Simulation summary

| Compound | Symmetry | Case | Theory | Remark | Configurational energy relative to the ordered Fmm2 structure containing 57% unlike pairs [meV per atom] |
|---|---|---|---|---|---|
| Ir3Rh3Pt2Al8 | Fmm2 | Fmm2 order with 43% unlike pairs | rev-vdW-DF2 | doubtful: it includes the strain energy of another functional's geometry | -2.124 |